First-principles data

silver aluminum telluride (AgAlTe<sub>2</sub>) (P-4m2)
functional: PBEsol
c<sub>13</sub>: 43.62 GPa
c<sub>33</sub>: 68.29 GPa
c<sub>44</sub>: 21.43 GPa
Hill-averaged Poisson ratio: 0.355
polycrystalline longitudinal sound velocity: 3.664 km/s
polycrystalline shear wave velocity: 1.738 km/s

MgAg2GeS4 (I-42m)
functional: PBEsol
c<sub>13</sub>: 57.26 GPa
c<sub>33</sub>: 80.71 GPa
c<sub>44</sub>: 23.67 GPa
Hill-averaged Poisson ratio: 0.379
polycrystalline longitudinal sound velocity: 4.572 km/s
polycrystalline shear wave velocity: 2.020 km/s